Calculated properties

crystal, space group, system, functional, remark, result, measured
C18H20Li2O12, "P-1, #2", -, r2SCAN with spin–orbit coupling, -, valence spin splitting 0.00 meV; valence spin splitting coefficient α 0.00 eV Å; conduction spin splitting 0.00 meV; conduction spin splitting coefficient α 0.00 eV Å, -
YScAgCu, "P4mm, #99", "(110)-oriented surface, 9.5 Å thin film", PBEsol, -, density of states within about 0.2 eV of the Fermi level 0.895 states/eV per atom, -
YScAg2, "Fm-3m, #225", -, r²SCAN, -, wavelength (dip in reflectance) 440 nm; reflectance (dip in reflectance) 24 %, -
ZnBeS2, "R3m, #160", 600 K, r²SCAN, -, lattice thermal conductivity 11 W/(m K); isotopically pure lattice thermal conductivity 12 W/(m K); lattice thermal conductivity in 100 nm grains 6.6 W/(m K); lattice thermal diffusivity 4.9 mm²/s; isochoric heat capacity 2.32 MJ/(m³ K); heat capacity weighted anharmonic linewidth percent of frequency 2.0, -
ZrPd6Al, P4/mmm, -, r²SCAN, -, resistivity times mean free path along worst axis 25.5 ×10⁻¹⁶ Ω m², -
ErRh2Ge2, "I4/mmm, #139", -, r²SCAN, -, field gradient Vzz (Rh) -1.63 ×10²¹ V/m²; field gradient's asymmetry (Rh) 0.00; field gradient Vzz (Ge) 3.13 ×10²¹ V/m²; field gradient's asymmetry (Ge) 0.00; quadrupole coupling size (Ge) 14.8 MHz; highest NQR line (Ge) 2.47 MHz, -
Co7Ag, "Fm-3m, #225", using the Co7Cu cell parameters, HSE06, -, net magnetic moment 1.75 μB per atom, -
Sr2CaCu2O4Cl2, "I4/mmm, #139", -, r2SCAN+U, -, energy above hull 7 meV/atom; density 4.66 g/cm³, -
Pt2NiCu3, "C2/m, #12", "(110)-oriented surface, 10.1 Å thin film", PBEsol, -, work function 4.86 eV, -
C8H18Br4Si2, "P-1, #2", -, r2SCAN+rVV10, -, energy above hull 43 meV/atom; cohesive energy 4.03 eV/atom; density 2.11 g/cm³, -
BaMnFeF7, "P21/c, #14", -, r2SCAN+U, -, shear modulus 21.1 GPa; Young's modulus 56.4 GPa; Poisson ratio 0.34; density 4.58 g/cm³; hydrostatic bulk modulus 56.6 GPa; universal anisotropy index 1.4, -
HfNb3C4, Cmmm, -, r²SCAN, "metallic, and in good metals electrons carry most of the heat", electronic thermal conductivity by Wiedemann Franz at 300 K (PBEsol) 34 W/(m K); bulk over shear modulus 1.40; longitudinal sound speed 7.97 km/s; transverse sound speed 4.82 km/s; mean sound speed 5.33 km/s; Debye temperature 702 K; minimum lattice thermal conductivity 1.9 W/(m K), -
K3LiHg2F9, P-3m1, -, r²SCAN, -, magnetisation 0.050 T; spin polarisation at Fermi level -99 %, -
Sr16WSi7O32, "P1, #1", -, r2SCAN0, -, net magnetic moment 0.04 μB per atom, -
ErGa3/Ge (001) Schottky junction, -, -, r2SCAN with HSE06 band edges, this method failed its lab check; 4f levels left out, electron barrier 0.26 eV; hole barrier 0.40 eV, -
Cu2TlAlSe4, "I-42m, #121", -, HSE06, -, calculated band gap 0.55 eV, -
Ca3PdV12O32, "P-1, #2", -, HSE06, the magnetic order is undecided, largest atomic moment 0.77 μB; magnetisation 0.07 T; lead of parallel spins over the best other order 0.0 meV per magnetic atom, -
CePuO5, C2/c, -, r²SCAN, -, mean electron effective mass 11.00 electron masses, -
EuMnBi2, "I4/mmm, #139", -, r2SCAN+U, -, Curie Weiss temperature -402 K, -
US2Cl2, "C2/m, #12", -, r2SCAN+rVV10, -, distance to the next valence band of its spin 0.00 eV, -
BaPtAs, "P213, #198", -, r2SCAN with spin–orbit coupling, "The undoped crystal's own electrons and holes change the coefficient by 10 μV/K or more up to 10²¹ per cm³ at 300 K, up to 10²¹ at 600 K and up to 10²¹ at 900 K, and the second set's often at heavier doping and lower temperature too. Those values, of which some even have their sign reversed, hang on the overlap, and on giving electrons and holes the same relaxation time. r2SCAN can close a real gap. HSE06 gives these bands no gap", undoped conductivity over relaxation time (300 K) 39 ×10¹⁸ per Ω m s; undoped conductivity over relaxation time (600 K) 43 ×10¹⁸ per Ω m s; undoped conductivity over relaxation time (900 K) 48 ×10¹⁸ per Ω m s, -
MgZn2MnS4, "I-42m, #121", -, r²SCAN, -, mean Bader basin volume (Mg) 6.3 Å³; mean Bader basin volume (Zn) 13.4 Å³; mean Bader basin volume (Mn) 14.1 Å³; mean Bader basin volume (S) 30.0 Å³, -
NbRhGe, F-43m, -, WC, -, mean electron effective mass 0.20 electron masses, -
elpasolite Cs2AgBiBr6, -, +1.2% equibiaxial strain in (001), HSE06@PBE, -, calculated band gap 1.98 eV, "unstrained Cs2AgBiBr6 (double perovskite, Fm-3m): band gap 1.95 eV (single crystal, indirect)"